Simulation summary

| Compound | Symmetry | Case | Theory | Remark | Result |
|---|---|---|---|---|---|
| Ga₄Ti₂Y | I4/mmm | - | r²SCAN | metallic, and in good metals electrons carry most of the heat | Wiedemann–Franz electronic thermal conductivity at 300 K 18 W m⁻¹ K⁻¹; K/G 1.65; longitudinal sound velocity 5.45 km/s; v_t 3.16 km/s; average sound speed v_avg 3.50 km/s; θ_D 401 K; κ_L,min 0.96 W m⁻¹ K⁻¹ |
| amorphous HfO₂ | - | - | r2SCAN+rVV10 | a learned potential made the glass; this method failed its lab check; its conductivities tend to be low | Allen-Feldman thermal conductivity at 600 K 1.02 W m⁻¹ K⁻¹ |
| Hf₆CO | P3̄1c | - | r²SCAN | - | ρ 12.94 g/cc; energy relative to competing phases 43 meV per atom; cohesive energy of the solid 7.13 eV atom⁻¹; N(E_F) 0.23 per eV per atom |
| SnBa₃O₄ | I4/mmm | - | HISS | without LO-TO splitting | highest-frequency Γ mode without LO–TO splitting 543 cm-1 |
| Au3In | P4/mmm | - | GGA-PBEsol | - | lowest zone-center optical phonon frequency (negative if imaginary) 54.94 cm-1; ab-plane electron-phonon resistivity at 300 K 9.307 μΩ-cm; 300 K lattice-scattering resistivity along c 11.54 μΩ-cm; electron-phonon coupling parameter 0.554; electron MFP at 300 K 9.993 nm |
| ZnBaAsO | P3̄m1 | - | r²SCAN | - | EFG tensor eigenvalue V_zz for Ba 10.9 ×10²¹ V/m²; (V_xx − V_yy)/V_zz at the Ba site 0.00; abs(C_Q) for Ba 61.9 MHz; highest NQR transition frequency for Ba 31.0 MHz; EFG tensor eigenvalue V_zz for Zn 1.39 ×10²¹ V/m²; (V_xx − V_yy)/V_zz at the Zn site 0.00 |
| TcK₂Br₂F₄ | C2/m | - | r2SCAN shifted to the HSE06 gap | - | absorption threshold for vertical transitions at α = 1 μm⁻¹ 4.07 eV; theoretical energy difference ΔE (absorption onset minus band gap) 0.36 eV; absorption threshold for vertical transitions at α = 10 μm⁻¹ 4.14 eV; α at 589 nm (direct transitions only) 0.00 per μm; maximum theoretical PV efficiency for a 0.5-micrometer-thick absorber (direct absorption only) 0.1 % |
| BeLiN₂H₅F₄ | Pna2₁ | - | HSE | - | theoretical E_g^dir 7.53 eV; theoretical E_g (with SOC) 7.53 eV |
| RuNiSrGe₂ | F222 | - | r²SCAN | - | average DOS within approximately ±0.4 eV of the Fermi level 0.391 states/eV per atom |
| Sr₆Ba | P1̄ | - | r²SCAN | - | EFG tensor eigenvalue V_zz for Ba 2.69 ×10²¹ V/m²; (V_xx − V_yy)/V_zz at the Ba site 0.47; abs(C_Q) for Ba 15.4 MHz; highest NQR transition frequency for Ba 7.95 MHz |
| RbVF₄·2H₂O | C2/c | - | r2SCAN+U | - | separation of the two highest valence bands in the VBM spin channel 0.00 eV |
| Zn₂Pt₄Pd₃ | C2/m | - | r²SCAN | - | C_abs/V of a small sphere in water (400–700 nm) 18 μm²/μm³; C_abs/V of a small sphere in water (700–1350 nm) 3.1 μm²/μm³ |
| In3AlAs3Sb | Pmm2 | - | HSE | - | theoretical energy band gap 0.5 eV |
| amorphous germanium-arsenic-selenium (35 at.% Ge, 17 at.% As and 48 at.% Se) | - | - | r2SCAN+rVV10 | a learned potential made the glass; its conductivities tend to be high | Cahill minimum lattice thermal conductivity at 300 K 0.34 W m⁻¹ K⁻¹; high-temperature minimum thermal conductivity (Cahill model) 0.34 W m⁻¹ K⁻¹; longitudinal speed of sound 2.69 km/s; shear wave speed 1.48 km/s |
| Y2ScRhAl3Ge2 | Amm2 | - | r²SCAN | - | elastic constant C11 202 GPa; elastic constant C12 71.8 GPa; elastic constant C13 62.9 GPa; elastic constant C22 168 GPa; elastic constant C23 54.9 GPa; elastic constant C33 188 GPa |
| Ba2TmInSe5 | Cmc21 | at 300 K | r2SCAN+rVV10 | - | median heat-carrier MFP 24 nm; median phonon group velocity (heat-carrying modes) 1.6 km/s; median relaxation time of heat-carrying phonons 14 ps |